Simulation summary

Sr2Ir3AuGa4 [P-4m2]; r²SCAN; Sr 4d contribution to N(EF) in states per eV per Sr atom 0.31; Ir 5d contribution to N(EF) in states per eV per Ir atom 0.50; Au 5d contribution to N(EF) in states per eV per Au atom 0.14; Ga 4s contribution to N(EF) in states per eV per Ga atom 0.063; Ga 4p contribution to N(EF) in states per eV per Ga atom 0.36
cubic Fe(110)/orthorhombic CsS(011); r2SCAN+rVV10 with HSE06 band edges (remark: this method failed a lab check: a barrier's change between two metals on one substrate); barrier height ΦBn 2.56 eV; barrier height ΦBp 0.142 eV
cubic TaCu3 [Pm-3m, no. 221]; RPA@r2SCAN; E_f 0.37 eV/atom
orthorhombic Ca2ZrO4 [Pbca, no. 61], temperature: 300; r²SCAN; r2SCAN BTE lattice thermal conductivity along c at 300 K 4.50 W/mK
monoclinic Rb2PmYSe4 [P2/m, no. 10]; r2SCAN+rVV10 shifted to the HSE06 gap; index of refraction at 589 nm for light polarized perpendicular to the ab-plane 2.31; refractive index nb at 589 nm 2.47; real part of the refractive index for E ∥ a at 589 nm 2.47
triclinic C15H10N2OS [P-1, no. 2]; HSE; computed minimum direct energy gap 3.07 eV; computed Eg^SOC 3.07 eV
hexagonal La2Mg6Si3 [P-62m, no. 189]; r²SCAN; interband part of Im ε(ω) at a photon energy of 0.5 eV 8.4; interband part of Im ε(ω) at a photon energy of 0.75 eV 21; interband part of Im ε(ω) at a photon energy of 1 eV 27; interband part of Im ε(ω) at a photon energy of 1.25 eV 30; interband part of Im ε(ω) at a photon energy of 1.5 eV 24; interband part of Im ε(ω) at a photon energy of 2 eV 32
tetragonal Rb3MnF7 [P4/mbm, no. 127]; r2SCAN+SOC; magnetocrystalline anisotropy constant -0.019 MJ/m³; MAE -0.023 meV per magnetic atom; spin-only magnetisation 0.19 T